First-principles data

compound & symmetry & system & functional & remark & result \\
\hline
cubic C$_{14}$H$_{24}$Cl$_{12}$MnN$_8$Nb$_6$ & Fm$\bar{3}$m & - & r2SCAN+rVV10 & - & H-site field-gradient asymmetry parameter 0.09; magnitude of C$_Q$(H) 0.189 MHz; position of the highest-frequency peak in the hydrogen NQR spectrum 0.146 MHz; electric field gradient (EFG) V$_{zz}$ at chlorine nuclei -8.00 ×10²¹ V/m²; Cl-site field-gradient asymmetry parameter 0.49; magnitude of C$_Q$(Cl) 15.8 MHz \\
Ca2InBi5 & Cmmm & - & r2SCAN+rVV10 & - & volume-specific absorption cross-section σ$_{abs}$/V of a small sphere in H₂O (400–700 nm) 16 μm²/μm³; volume-specific absorption cross-section σ$_{abs}$/V of a small sphere in H₂O (700–1350 nm) 2.4 μm²/μm³ \\
orthorhombic MgSrSb$_2$ & Pnma & - & r2SCAN+rVV10 & - & Mg–Sb nearest-neighbor distance 2.87 angstrom; Sb–Sb nearest-neighbor distance 2.95 angstrom; Sr–Sb nearest-neighbor distance 3.39 angstrom \\
orthorhombic CoVNb & Imma & - & r²SCAN & - & number of electrons in occupied 4d states per Nb atom 4.3; occupied Nb 4d band centre relative to E$_F$ -2.17 eV; number of electrons in occupied 3d states per V atom 4.0; occupied V 3d band centre relative to E$_F$ -1.98 eV; number of electrons in occupied 3d states per Co atom 7.8; occupied Co 3d band centre relative to E$_F$ -2.36 eV \\
tetragonal Cu$_2$AuY$_3$ & P4/mmm & - & GGA-PBEsol & - & volume per atom 21 Å³ per atom \\
orthorhombic Ir$_5$TaTi$_6$ & Cmmm & - & r²SCAN & - & lightness in the CIE L*a*b* color space 83; a* (CIELAB colour) -1; CIELAB b* (+ yellow, − blue) 9; C* 9 \\
orthorhombic In$_5$ZnSr$_6$ & Cmmm & - & r²SCAN & - & ω$_p$ 4.57 eV; Fermi-surface rms average of v$_F$ 6.95 ×10⁵ m/s; ρλ 17.6 ×10⁻¹⁶ Ω m²; lowest free-carrier plasma energy 3.76 eV; largest principal value of ω$_p$ 4.93 eV; resistivity–mean free path product along the best axis 15.2 ×10⁻¹⁶ Ω m² \\
Ti2Mn3Si & P63/mmc & - & r²SCAN & - & mass per unit volume 5.92 g/cm3; E$_{coh}$ 4.33 eV per atom; density of states at the Fermi level 0.60 per eV per atom \\
tetragonal Be$_6$As$_2$Se$_3$ & I$\bar{4}$m2 & - & r2SCAN+rVV10 & - & shear modulus 61 GPa; Young's modulus E 148 GPa \\
orthorhombic Rh$_2$RuY$_5$ & Pbam & - & r²SCAN & - & resistivity × MFP, worst axis 30.6 ×10⁻¹⁶ Ω m² \\
RbBiGeO4 & P21/m & - & r2SCAN shifted to the HSE06 gap+SOC & - & refractive index n for 589 nm light polarised at 6° to the c axis 1.86; refractive index n along [010] at λ = 589 nm 1.88; index of refraction at 589 nm approximately perpendicular to the bc-plane 1.94 \\
antiperovskite TlY$_3$C & - & - & r2SCAN, at 300 K with vibrations & - & vibrationally corrected r²SCAN volume at room temperature 23.90 Å³ per atom \\
orthorhombic Ti$_2$MgO$_4$ & Cmcm & +3% biaxial strain in the (001) plane & MS-B86bl & - & theoretical bandgap 0.0 eV \\
orthorhombic BiMgCa$_2$Sb & Cmc2$_1$ & p-type carriers & HSE06+SOC & - & maximum power factor divided by relaxation time at room temperature with a Seebeck coefficient magnitude of at least 100 μV/K 1.9 ×10¹⁰ W/(m K² s); maximum power factor divided by relaxation time at 600 K with a Seebeck coefficient magnitude of at least 100 μV/K 6.8 ×10¹⁰ W/(m K² s) \\
tetragonal AgY$_5$S$_8$ & I$\bar{4}$ & - & r²SCAN & - & electric field gradient (EFG) V$_{zz}$ at silver nuclei 6.80 ×10²¹ V/m²; Ag-site field-gradient asymmetry parameter 0.00 \\
Pb4CdS3Se2 & I4mm & - & HSE & - & theoretical E$_g$^dir 1.070 eV; directionally averaged hole effective mass (harmonic mean) 0.233 m0 \\
non-crystalline SrTiO$_3$ & - & point defect N$_{i}$, mean over sites, Fermi level at the valence band's top, against N2 molecules & HSE & this method failed its lab check; a learned potential made the glass & formation energy of the defect with charge +1 0.76 eV; formation energy of the defect with charge 0 3.19 eV; formation energy of the defect with charge -1 5.97 eV; formation energy of the defect with charge -2 9.72 eV; formation energy of the defect with charge -3 12.60 eV \\
tetragonal SiS2 & I-42d & Co on Si's site & r2SCAN with HSE06 band edges & - & N$_{unpaired}$ (q = +1) 0.00; N$_{unpaired}$ (q = 0) 3; N$_{unpaired}$ (q = -1) 4; N$_{unpaired}$ (q = -2) 3 \\
monoclinic RaGeS$_3$ & P2$_1$/c & - & r2SCAN+rVV10 & - & bulk elastic modulus 28 GPa \\
orthorhombic Ga$_4$BaO$_7$ & Pmn2$_1$ & - & r²SCAN & - & specific heat c at room temperature 0.431 J/g·K \\
monoclinic CdPbSrO$_2$Cl$_2$ & Cm & - & r²SCAN & - & valence-band hole effective mass at an angle of 7° to the reciprocal axis a* 1.2 m0; hole eff. mass (b direction) 2.4 m0; hole effective mass at 7° from the c axis 3.8 m0 \\
MgCu4Al & F-43m & on the lattice of MgCu4In & GGA-PBEsol & - & frequency of the lowest Γ-point optical mode (negative values denote imaginary frequencies) 74.92 cm⁻¹ \\
monoclinic PuRbCl$_5$ & C2/c & - & r2SCAN+rVV10 & - & theoretical smallest direct gap 0.97 eV; bandgap calculated with spin–orbit coupling (SOC) 0.92 eV \\
monoclinic Sc$_6$As$_3$P$_2$Se & C2/m & - & r²SCAN & - & stiffness coefficient c$_{46}$ -7.9 GPa \\
BaSr10Ca6 & P-31m & - & r²SCAN & - & magnetic moment per atom 0.1 μ_B/atom \\
monoclinic FeCaCs$_2$I$_6$ & C2/m & - & r2SCAN+U+rVV10 & - & volume per atom 41 Å³ per atom \\
La2NiAu3Ge4 & P-4m2 & - & r²SCAN & - & formation enthalpy -0.6 eV per atom \\
rhombohedral Ag$_3$Rb$_2$CsSb$_2$ & R$\bar{3}$m & - & r2SCAN+rVV10 & - & magnitude of C$_Q$(Sb) 77.1 MHz; position of the highest-frequency peak in the antimony NQR spectrum 23.1 MHz \\
tetragonal Al$_2$Ca$_3$O$_6$ & I4/mmm & point defect Al$_{Ca}$, site 2a at 0 0 0 & r2SCAN with HSE06 band edges & - & charge-state transition level (0/+1) referenced to the VBM 3.70 eV; charge-state transition level (0/+1) under the CBM 0.50 eV \\
YIn2SnSe4 & P2/m & - & r2SCAN+rVV10 & - & electric field gradient (EFG) V$_{zz}$ at yttrium nuclei 1.59 ×10²¹ V/m²; Y-site field-gradient asymmetry parameter 0.74; electric field gradient (EFG) V$_{zz}$ at tin nuclei 1.93 ×10²¹ V/m²; Sn-site field-gradient asymmetry parameter 0.41 \\
tetragonal SnNi$_7$Sb$_2$ & I4/mmm & - & r²SCAN & - & DOS at the Fermi level (SOC included) 0.31 per eV per atom \\
Sn5Ge3Si2 & Imm2 & - & GGA-PBEsol & - & volume per atom 28 Å³ per atom \\